[DFT-HSE06] Pb4CdS4Se (R3m): volume of the unit cell (hexagonal axes) = 773.4 Å³, number of atoms in the cell = 30
[vdW-DF2] RbAgF2 (R-3m): volume of the unit cell (hexagonal axes) = 308.2 Å³, number of atoms in the cell = 12
[DFT-r2SCAN] Co4Se3S5 (R3, no. 146): volume of the unit cell (hexagonal axes, 36 atoms) = 522.5 Å³
[DFT-r2SCAN] Ca2ZrO4 (I4/mmm, no. 139): volume of the unit cell = 202.0 Å³, number of formula units Z = 2
[CHGNet 0.3.0 (machine-learned potential)] sodium ferrite (C2/m, no. 12) (remark: doubtful): volume of the unit cell (Z = 2) = 87.96 Å³
[DFT-r2SCAN] Mg5Se2Te3 (I-4m2, no. 119): volume of the unit cell = 611.6 Å³, number of formula units Z = 2
[r²SCAN+rVV10] TlBiO2 (P21/m, no. 11): volume of the unit cell = 169.0 Å³, number of formula units Z = 2, volume per atom = 21.13 Å³
[DFT-PBEsol] MoMnCo2P2 (Pmn21, no. 31): volume of the unit cell = 136.4 Å³, number of atoms in the cell = 12
[r²SCAN+rVV10] Sb2SeCl (R-3m, no. 166): volume of the unit cell (hexagonal axes, 24 atoms) = 719.0 Å³
[DFT-PBE] barium tritelluride (P-421m, no. 113): volume of the unit cell = 287.1 Å³, number of formula units Z = 2, volume per atom = 35.89 Å³
[SevenNet-l3i5 (machine-learned potential)] yttrium tantalate (Pmn21, no. 31): volume of the unit cell = 269.0 Å³, number of formula units Z = 2
[rVV10] Bi4Se3 (R-3m, no. 166): volume of the unit cell (hexagonal axes) = 1342 Å³, number of atoms in the cell = 42
[DFT-PBE] Ba2NdBiO6 (C2/m, no. 12): volume of the unit cell (20 atoms) = 342.4 Å³
[r²SCAN+SOC] YGaAl2N4 (Pmm2, no. 25): volume of the unit cell = 98.48 Å³, number of formula units Z = 1
[DFT-r2SCAN] W2TcCo2Si (Cmcm, no. 63): volume of the unit cell (Z = 4) = 306.0 Å³, volume per atom = 12.75 Å³
[DFT-HSE06] KLuO2 (R-3m): volume of the unit cell (hexagonal axes) = 184.4 Å³, number of atoms in the cell = 12
[DFT-PBE] Mg2Cd3O5 (R3m, no. 160): volume of the unit cell (hexagonal axes, 30 atoms) = 456.8 Å³
[DFT-r2SCAN] silicon tetrafluoride (I-43m, no. 217): volume of the unit cell (Z = 2) = 154.7 Å³
[DFT-r2SCAN] Mn2VGeN (I4/mcm, no. 140) (remark: doubtful): volume of the unit cell = 251.1 Å³, number of atoms in the cell = 20
[optB88-vdW] WAlC2 (P3m1): volume of the unit cell = 50.97 Å³, number of formula units Z = 1
[DFT-r2SCAN] Cs2Zn3N2S (C2/c, no. 15): volume of the unit cell = 762.6 Å³, number of atoms in the cell = 32
[DFT-r2SCAN] LiFe2Co2P12 (C2/m): volume of the unit cell = 461.0 Å³, number of formula units Z = 2
[DFT-PBEsol] Cd6ZnS2Se5 (R3m, no. 160): volume of the unit cell (hexagonal axes, Z = 3) = 1108 Å³
[DFT-PBEsol] LiFeBr4 (Cmmm, no. 65) (remark: doubtful: it relaxed to a cell whose proportions differ from the given one's by over 8%): volume of the unit cell = 291.6 Å³, number of formula units Z = 2
[DFT-r2SCAN] Co2MnSn (F-43m, no. 216): volume of the unit cell = 223.7 Å³, number of formula units Z = 4
[r²SCAN+rVV10] beta-cesium tetraiodocadmate: volume of the unit cell (28 atoms) = 1342 Å³
[LAK] rutile nickel fluoride (P42/mnm, no. 136): volume of the unit cell (6 atoms) = 68.10 Å³
[SOGGA] BaCoIn3 (Pm-3m, no. 221): volume of the unit cell (Z = 1) = 122.3 Å³, volume per atom = 24.46 Å³
[HSEsol+SOC] Cu2AlGaSe2Te2 (C2, no. 5): volume of the unit cell = 383.7 Å³, number of formula units Z = 2
[r²SCAN+rVV10] InHfCl4F (C2/m, no. 12): volume of the unit cell (Z = 2) = 348.0 Å³
[DFT-r2SCAN] Zr2NbN3 (P-3m1, no. 164): volume of the unit cell = 69.53 Å³, number of formula units Z = 1, volume per atom = 11.59 Å³
[DFT-r2SCAN] Ca5YS6 (C2/m, no. 12): volume of the unit cell (24 atoms) = 541.7 Å³